DFT results

formula  symmetry  theory  result
TaO  P4/nmm  optB88-vdW  unit cell volume 46.15 Å³; number of formula units Z 2
HfAu3  Pmmn  revTPSS  unit cell volume (8 atoms) 140.2 Å³
HfS  P6$_{3}$mc  MS1  unit cell volume 82.09 Å³; number of formula units Z 2
NbWS$_{2}$Se$_{2}$  P3m1  PBE+D3(BJ)  unit cell volume (6 atoms) 115.1 Å³